First-principles data

According to DFT (r2SCAN), MgNi2H3 (I4/mmm) has a net magnetic moment of 0.00 μB/formula unit.